Simulation summary

formula & symmetry & functional & remark & result \\
\hline
tetragonal YCd4SbSO3 & P4mm & MACE-MPA-0 (machine-learned potential) & - & unit cell volume (Z = 1) 200.5 Å³; volume per atom 20.05 Å³ \\
tetragonal RbTlMgSnO4 & I-4 & HSE06 & - & unit cell volume (Z = 2) 291.8 Å³ \\
K2HfNbO6 & Fm-3m & r2SCAN & - & unit cell volume 537.3 Å³; number of formula units Z 4 \\
hexagonal Fe4ZnGaN2 & P-6m2 & PET-OMat-S (machine-learned potential) & doubtful: it relaxed to a cell whose proportions differ from the given one's by over 8% & unit cell volume (8 atoms) 86.06 Å³ \\
monoclinic LaSbS2Br2 & P21/c & rVV10 & - & unit cell volume (48 atoms) 1381 Å³ \\
cubic TiIrRhGa & F-43m & PBEsol & - & unit cell volume 224.7 Å³; number of formula units Z 4 \\
Rb2AuP & Cmcm & r2SCAN+rVV10 & - & unit cell volume 484.0 Å³; number of formula units Z 4 \\
rhombohedral ordered Cd0.6Hg0.4Te & R3m & PBEsol & - & unit cell volume (hexagonal axes) 1029 Å³; number of atoms in the cell 30; volume per atom 34.30 Å³ \\
Mg3Pd3P4 & P-43m & MACE-MPA-0 (machine-learned potential) & - & unit cell volume (Z = 1) 193.9 Å³ \\
monoclinic Ti5MoN6 & C2/m & PBEsol & - & unit cell volume (Z = 2) 224.6 Å³ \\
hexagonal Lu2O3 (lutetia) & P6/mmm & PBEsol & - & unit cell volume (Z = 1) 83.00 Å³ \\
tetragonal VRhAuZn & I-4m2 & PET-OMat-S (machine-learned potential) & - & unit cell volume 118.2 Å³; number of formula units Z 2 \\
Cs4AsI & C2/m & PBEsol & - & unit cell volume (Z = 2) 672.0 Å³ \\
trigonal Ag2CuAl & P3m1 & PBE & - & unit cell volume (4 atoms) 63.57 Å³ \\
MgTi2O4 & Fd-3m & GFN1-xTB (tight binding) & - & unit cell volume (Z = 8) 516.8 Å³; volume per atom 9.229 Å³ \\
AgFe(SeO4)2 & C2/m & r2SCAN+U & - & unit cell volume 329.3 Å³; number of atoms in the cell 24 \\
rhombohedral Ag3TeO3F3 & R3 & HSE06 & doubtful: it relaxed to a cell whose proportions differ from the given one's by over 8% & unit cell volume (hexagonal axes, Z = 3) 460.8 Å³; volume per atom 15.36 Å³ \\
tetragonal Sc16MgAl47 & I4/mmm & r2SCAN & - & unit cell volume 2195 Å³; number of atoms in the cell 128; volume per atom 17.15 Å³ \\
monoclinic ZrS3 (zirconium trisulfide) & P21/m & r2SCAN+rVV10 & - & unit cell volume 167.4 Å³; number of atoms in the cell 8 \\
trigonal Zn2NCl & P3m1 & LDA & - & unit cell volume (Z = 1) 62.62 Å³ \\
rhombohedral ordered Cd0.75Hg0.25Se & R3m & Stillinger-Weber (force field) & - & unit cell volume (hexagonal axes, 24 atoms) 667.1 Å³; volume per atom 27.80 Å³ \\
orthorhombic RbAgZnSe2 & Cmme & PBEsol & - & unit cell volume 538.5 Å³; number of formula units Z 4 \\
orthorhombic Ba2MgAs2 & Cmc21 & PBEsol & - & unit cell volume 631.0 Å³; number of atoms in the cell 20 \\
cubic TaV3C4 & Pm-3m & r2SCAN-L & - & unit cell volume (8 atoms) 77.42 Å³ \\